Crystal, Symmetry, Method, Remark, Result
TmMoO4Cl, "C2/m, monoclinic", r2SCAN, 4f moments left out, magnetic moment 0.00 μB per formula unit
Cs3PdPb5Te, "P2_1/m, monoclinic", r²SCAN+rVV10, -, magnetic moment 0.00 μB per formula unit
RePtFe2, "C2/m, monoclinic", BLYP, not the ground state, net magnetic moment 1.66 μB per formula unit
ScGeF7, Imma, r²SCAN+rVV10, -, net moment per formula unit 0.00 μB
Ca2FeSi2O7, "P-42_1m, tetragonal", r2SCAN, -, magnetic moment 0.00 μB per formula unit
(NH4)3CsSn4Cl12, I23, r²SCAN+rVV10, -, magnetic moment 0.00 μB per formula unit
Bi2Mg8O11, P21, r²SCAN+U, -, net moment 0.00 μB/formula unit
Ga2TeS5, "P1, triclinic", r²SCAN+rVV10, -, net magnetic moment 0.00 μB/formula unit
Ni3Fe, "P-6m2, hexagonal", SCAN, -, net magnetic moment 5.09 μB/formula unit
Th2Cu2Sn, Cmmm, r2SCAN, -, net magnetisation 0.00 μB per formula unit
Fe6Sb3As, "P6_3/m, hexagonal", r2SCAN, -, net magnetic moment 15.70 μB per formula unit
Sc2ZrTe3, P63/mmc, r2SCAN, -, total magnetic moment 0.00 μB/formula unit